Simulation summary

[r2SCAN meta-GGA] Mg6PtAu (space group R-3m, #166): Pt 5d projected DOS at the Fermi level (states/eV per Pt atom) = 0.13, Au 5d projected DOS at the Fermi level (states/eV per Au atom) = 0.032
[r2SCAN meta-GGA] Rh2Zn6Ga (space group C2/m, #12): Rh 4d projected DOS at the Fermi level (states/eV per Rh atom) = 0.44, Zn 3d projected DOS at the Fermi level (states/eV per Zn atom) = 0.008, Ga 4s projected DOS at the Fermi level (states/eV per Ga atom) = 0.069, Ga 4p projected DOS at the Fermi level (states/eV per Ga atom) = 0.30
[r2SCAN meta-GGA] TaRu5 (space group Cmmm): Ta 5d projected DOS at the Fermi level (states/eV per Ta atom) = 0.39, Ru 4d projected DOS at the Fermi level (states/eV per Ru atom) = 0.95
[r2SCAN meta-GGA] Mn2Co (space group Pnma): Mn 3d projected DOS at the Fermi level (states/eV per Mn atom) = 0.55, Co 3d projected DOS at the Fermi level (states/eV per Co atom) = 0.47
[r2SCAN meta-GGA] CuZn (space group C2/m, #12): Cu 3d projected DOS at the Fermi level (states/eV per Cu atom) = 0.073, Zn 3d projected DOS at the Fermi level (states/eV per Zn atom) = 0.007
[r2SCAN meta-GGA] La8ZnGa2 (space group C2/m, #12): La 5d projected DOS at the Fermi level (states/eV per La atom) = 0.97, La 4f projected DOS at the Fermi level (states/eV per La atom) = 0.11, Zn 3d projected DOS at the Fermi level (states/eV per Zn atom) = 0.016, Ga 4s projected DOS at the Fermi level (states/eV per Ga atom) = 0.030, Ga 4p projected DOS at the Fermi level (states/eV per Ga atom) = 0.34
[r2SCAN meta-GGA] Pt9Cu3B5 (space group P-62m): Pt 5d projected DOS at the Fermi level (states/eV per Pt atom) = 0.18, Cu 3d projected DOS at the Fermi level (states/eV per Cu atom) = 0.10, B 2p projected DOS at the Fermi level (states/eV per B atom) = 0.13
[r2SCAN meta-GGA] Mn3Cu4Ge2 (space group P-62m): Mn 3d projected DOS at the Fermi level (states/eV per Mn atom) = 0.29, Cu 3d projected DOS at the Fermi level (states/eV per Cu atom) = 0.060, Ge 4s projected DOS at the Fermi level (states/eV per Ge atom) = 0.056, Ge 4p projected DOS at the Fermi level (states/eV per Ge atom) = 0.20
[r2SCAN meta-GGA] Ba2MgGa (space group Cmcm, #63): Ba 5d projected DOS at the Fermi level (states/eV per Ba atom) = 0.77, Ga 4s projected DOS at the Fermi level (states/eV per Ga atom) = 0.024, Ga 4p projected DOS at the Fermi level (states/eV per Ga atom) = 0.45
[r2SCAN meta-GGA] ZrRuB4 (space group Cmmm, #65): Zr 4d projected DOS at the Fermi level (states/eV per Zr atom) = 0.36, Ru 4d projected DOS at the Fermi level (states/eV per Ru atom) = 0.63, B 2p projected DOS at the Fermi level (states/eV per B atom) = 0.11
[r2SCAN meta-GGA] Gd2Fe12P7 (space group Pm): Gd 5d projected DOS at the Fermi level (states/eV per Gd atom) = 0.25, Gd 4f projected DOS at the Fermi level (states/eV per Gd atom) = 0.032, Fe 3d projected DOS at the Fermi level (states/eV per Fe atom) = 0.66, P 3p projected DOS at the Fermi level (states/eV per P atom) = 0.11
[r²SCAN+U] SrAg3Ni4O12 (space group Im-3, #204): Ag 4d projected DOS at the Fermi level (states/eV per Ag atom) = 0.17, Sr 4d projected DOS at the Fermi level (states/eV per Sr atom) = 0.030, Ni 3d projected DOS at the Fermi level (states/eV per Ni atom) = 0.16, O 2p projected DOS at the Fermi level (states/eV per O atom) = 0.28
[r2SCAN meta-GGA] La2Pd3InAl4 (space group P-4m2): La 5d projected DOS at the Fermi level (states/eV per La atom) = 0.97, La 4f projected DOS at the Fermi level (states/eV per La atom) = 0.075, Pd 4d projected DOS at the Fermi level (states/eV per Pd atom) = 0.21, In 5s projected DOS at the Fermi level (states/eV per In atom) = 0.015, In 5p projected DOS at the Fermi level (states/eV per In atom) = 0.28, Al 3p projected DOS at the Fermi level (states/eV per Al atom) = 0.59
[r2SCAN meta-GGA] Ca8Mg2Sn (space group Immm, #71): Ca 3d projected DOS at the Fermi level (states/eV per Ca atom) = 0.55, Sn 5s projected DOS at the Fermi level (states/eV per Sn atom) = 0.004, Sn 5p projected DOS at the Fermi level (states/eV per Sn atom) = 0.16
[r2SCAN meta-GGA] Rh6PtCu (space group C2/m, #12): Rh 4d projected DOS at the Fermi level (states/eV per Rh atom) = 1.23, Pt 5d projected DOS at the Fermi level (states/eV per Pt atom) = 1.08, Cu 3d projected DOS at the Fermi level (states/eV per Cu atom) = 0.45
[r2SCAN meta-GGA] LuCuGa2 (space group Cmcm, #63): Lu 5d projected DOS at the Fermi level (states/eV per Lu atom) = 0.62, Lu 4f projected DOS at the Fermi level (states/eV per Lu atom) = 0.002, Cu 3d projected DOS at the Fermi level (states/eV per Cu atom) = 0.13, Ga 4s projected DOS at the Fermi level (states/eV per Ga atom) = 0.055, Ga 4p projected DOS at the Fermi level (states/eV per Ga atom) = 0.23
[r2SCAN meta-GGA] ScHfZn2 (space group P4/mmm, #123): Sc 3d projected DOS at the Fermi level (states/eV per Sc atom) = 1.00, Hf 5d projected DOS at the Fermi level (states/eV per Hf atom) = 1.30, Zn 3d projected DOS at the Fermi level (states/eV per Zn atom) = 0.018
[r²SCAN+U+rVV10] Ag3MoBr6Cl2 (space group C2/m, #12): Ag 4d projected DOS at the Fermi level (states/eV per Ag atom) = 0.78, Mo 4d projected DOS at the Fermi level (states/eV per Mo atom) = 0.30, Br 4p projected DOS at the Fermi level (states/eV per Br atom) = 0.71, Cl 3p projected DOS at the Fermi level (states/eV per Cl atom) = 0.60
[r2SCAN meta-GGA] YAsS (space group Pnma, #62): Y 4d projected DOS at the Fermi level (states/eV per Y atom) = 0.002, As 4s projected DOS at the Fermi level (states/eV per As atom) = 0.002, As 4p projected DOS at the Fermi level (states/eV per As atom) = 0.010, S 3p projected DOS at the Fermi level (states/eV per S atom) = 0.001
[r2SCAN meta-GGA] YMg16Al12 (space group I-43m, #217): Y 4d projected DOS at the Fermi level (states/eV per Y atom) = 0.67, Al 3p projected DOS at the Fermi level (states/eV per Al atom) = 0.33
[r2SCAN meta-GGA] Ti3TaRh4 (space group Pmma, #51): Ti 3d projected DOS at the Fermi level (states/eV per Ti atom) = 1.13, Ta 5d projected DOS at the Fermi level (states/eV per Ta atom) = 0.87, Rh 4d projected DOS at the Fermi level (states/eV per Rh atom) = 0.39
[r2SCAN meta-GGA] Ra5Al5Pb (space group P-6m2, #187): Ra 6d projected DOS at the Fermi level (states/eV per Ra atom) = 0.39, Al 3p projected DOS at the Fermi level (states/eV per Al atom) = 0.30, Pb 6s projected DOS at the Fermi level (states/eV per Pb atom) = 0.013, Pb 6p projected DOS at the Fermi level (states/eV per Pb atom) = 0.23
[r2SCAN meta-GGA] Y3IrO (space group Cmcm, #63): Y 4d projected DOS at the Fermi level (states/eV per Y atom) = 0.73, Ir 5d projected DOS at the Fermi level (states/eV per Ir atom) = 0.27, O 2p projected DOS at the Fermi level (states/eV per O atom) = 0.031
[r²SCAN+U] Ba4Y2Cu5PdO14 (space group Fmmm, #69): Ba 5d projected DOS at the Fermi level (states/eV per Ba atom) = 0.025, Y 4d projected DOS at the Fermi level (states/eV per Y atom) = 0.006, Cu 3d projected DOS at the Fermi level (states/eV per Cu atom) = 0.12, Pd 4d projected DOS at the Fermi level (states/eV per Pd atom) = 0.84, O 2p projected DOS at the Fermi level (states/eV per O atom) = 0.20